DFT results

When SnSc2K2S6 (C2/m, No. 12) is calculated with r2SCAN+rVV10, the theoretical least direct gap is 2.05 eV and the theoretical band gap with spin-orbit coupling is 1.55 eV.
When Sr2MgPd3Ga4 (P-4m2) is calculated with DFT (r2SCAN), the states at the Fermi level is 0.57 per eV per atom.
We ran r2SCAN+rVV10 with HSE06 band edges on R-3m TlBiS2(0001) on R-3c Al2O3(0001) and found that its valence offset (film less substrate) is 3.23 eV and its conduction offset (film less substrate) is -4.57 eV.
When C on Si's site next to a vacancy of Si in beta-Si3N4 (P63/m) is calculated with PBE0 (remark: the host may rearrange around C_Si–v_Si(-1); the host may rearrange around C_Si–v_Si(-2); C_Si–v_Si can rearrange into a lower defect), the transition level above valence band (-1/-2) is 2.67 eV.
When V2GeN (R-3m, No. 166) is calculated with DFT (r2SCAN), the largest spin moment within a sphere is 1.20 μB.
When MgSnB2O6 (R-3) (temperature: 300) is calculated with Boltzmann equation in PET-MAD, on a structure that the potential relaxed and DFT didn't, the mean lattice thermal conductivity at 300 K by the Boltzmann equation in a learned potential is 13.82 W/(m K), the lattice thermal conductivity in its best direction at 300 K by the Boltzmann equation in a learned potential is 14.93 W/(m K), the lattice thermal conductivity in its worst direction at 300 K by the Boltzmann equation in a learned potential is 11.61 W/(m K), the ratio of the best direction's lattice thermal conductivity to the worst's at 300 K by the Boltzmann equation in a learned potential is 1.29, the mean lattice thermal conductivity with one isotope of each element at 300 K by the Boltzmann equation in a learned potential is 14.43 W/(m K) and the mean width of the phonons, as a share of their frequency, at 300 K by the Boltzmann equation in a learned potential is 0.87 %.
When K2Al(SO4)F3 (Pbcn) is calculated with hybrid DFT (HSE06), the theoretical least direct gap is 7.96 eV and the theoretical band gap with spin-orbit coupling is 7.96 eV.
When Al5AuPtSr (Imm2, No. 44) is calculated with DFT (r2SCAN), the plasma frequency is 5.08 eV, the rms Fermi velocity is 8.87 ×10⁵ m/s, the resistivity times mean free path is 17.7 ×10⁻¹⁶ Ω m², the lowest plasma frequency is 4.82 eV, the highest plasma frequency is 5.50 eV and the resistivity times mean free path along best axis is 15.2 ×10⁻¹⁶ Ω m².